Calculated properties

ZnHfN2 (P3m1), gap: HSE06, wavelength: 589, thickness: 500 by an independent-particle absorption spectrum (r²SCAN, shifted to HSE06's gap) -> computed height of the onset of absorption above the band gap 0.41 eV, refractive index at 589 nm 2.73, birefringence at 589 nm 0.187
spinel Lu$_{2}$MgSe$_{4}$, gap: HSE06, wavelength: 589, thickness: 500 by an independent-particle absorption spectrum (r²SCAN+rVV10, shifted to HSE06's gap) -> computed height of the onset of absorption above the band gap 0.95 eV, spread of the onset of absorption between polarisations 0.00 eV, absorption coefficient at 589 nm 0.00 per μm, limiting solar efficiency of a film 500 nm thick 3.3 %, refractive index at 589 nm 2.56, birefringence at 589 nm 0.000
LiAgSn2Te3 (R3m), gap: HSE06, wavelength: 589, thickness: 500 by an independent-particle absorption spectrum (r²SCAN, shifted to HSE06's gap) -> computed height of the onset of absorption above the band gap 0.24 eV, spread of the onset of absorption between polarisations 0.02 eV, absorption coefficient at 589 nm 61.01 per μm, limiting solar efficiency of a film 500 nm thick 23.6 %, refractive index at 589 nm 5.42, birefringence at 589 nm 0.626
Na$_{3}$ScSe$_{5}$Zr (No. 8), gap: HSE06, wavelength: 589, thickness: 500 by an independent-particle absorption spectrum (r²SCAN, shifted to HSE06's gap) -> computed height of the onset of absorption above the band gap 0.16 eV, spread of the onset of absorption between polarisations 0.55 eV, absorption coefficient at 589 nm 2.25 per μm, limiting solar efficiency of a film 500 nm thick 24.4 %, refractive index at 589 nm 2.99, birefringence at 589 nm 0.374
RbTi2N3 (P-3m1), gap: HSE06, wavelength: 589, thickness: 500 by an independent-particle absorption spectrum (r²SCAN, shifted to HSE06's gap) -> computed height of the onset of absorption above the band gap 0.63 eV, spread of the onset of absorption between polarisations 0.22 eV, absorption coefficient at 589 nm 0.00 per μm, limiting solar efficiency of a film 500 nm thick 9.7 %, refractive index at 589 nm 3.40, birefringence at 589 nm 0.862
MoSi2-type Al$_{2}$Os, gap: HSE06, wavelength: 589, thickness: 500 by an independent-particle absorption spectrum (r²SCAN, shifted to HSE06's gap) -> computed height of the onset of absorption above the band gap 1.12 eV, spread of the onset of absorption between polarisations 0.04 eV, absorption coefficient at 589 nm 0.93 per μm, limiting solar efficiency of a film 500 nm thick 7.4 %, refractive index at 589 nm 4.26, birefringence at 589 nm 0.178
cubic perovskite caesium calcium fluoride, gap: G0W0, wavelength: 157, thickness: 500 by an independent-particle absorption spectrum (r²SCAN, shifted to G0W0's gap) -> computed height of the onset of absorption above the band gap 0.01 eV, spread of the onset of absorption between polarisations 0.00 eV, absorption coefficient at 157 nm 0.00 per μm, limiting solar efficiency of a film 500 nm thick 0.0 %, refractive index at 157 nm 1.56, birefringence at 157 nm 0.000
AsBaISr (No. 160), gap: G0W0, wavelength: 450, thickness: 500 by an independent-particle absorption spectrum (r²SCAN, shifted to G0W0's gap) -> computed height of the onset of absorption above the band gap 0.06 eV, refractive index at 450 nm 2.80, birefringence at 450 nm 0.069